r²SCAN run on monoclinic Ti5S2 in C2/c finished: shortest Ti–S distance = 2.37 Å
r²SCAN run on monoclinic CdS2O7 in P2_1/c finished: cell volume per atom = 14.0 A^3/atom
r2SCAN+SOC run on tetragonal Ti3B2 in P4/mbm finished: DOS near EF (about ±0.2 eV) = 1.098 states/eV per atom
r2SCAN+rVV10 with HSE06 band edges run on P4mm BaTiO3(100) on R-3m AgScO2(01-12) finished: valence band offset of BaTiO3 with respect to AgScO2 = -1.10 eV, conduction band offset of BaTiO3 with respect to AgScO2 = -1.34 eV
r2SCAN+rVV10 run on rhombohedral COS in R3m finished: average electron effective mass = 2.50 mₑ
r²SCAN run on orthorhombic Mg3Sr3Ba2 in Immm finished: resistivity–mean free path product along the worst axis = 59.5 ×10⁻¹⁶ Ω m², spin polarization of the current = 12 %
r²SCAN run on monoclinic La6CO3N2 in C2/m finished: imaginary part of the dielectric constant due to interband transitions at 0.5 eV = 2.8, imaginary part of the dielectric constant due to interband transitions at 0.75 eV = 0.88, imaginary part of the dielectric constant due to interband transitions at 1 eV = 0.69, imaginary part of the dielectric constant due to interband transitions at 1.25 eV = 1.4, imaginary part of the dielectric constant due to interband transitions at 1.5 eV = 2.5, imaginary part of the dielectric constant due to interband transitions at 2 eV = 2.2
r2SCAN with HSE06 band edges run on rhombohedral YOF in R-3m, Y vacancy finished: (2+/+) thermodynamic transition level above the valence band edge = 0.85 eV, (2+/+) thermodynamic transition level below the conduction band edge = 5.79 eV, (2-/3-) thermodynamic transition level above the valence band edge = 2.16 eV, (2-/3-) thermodynamic transition level below the conduction band edge = 4.48 eV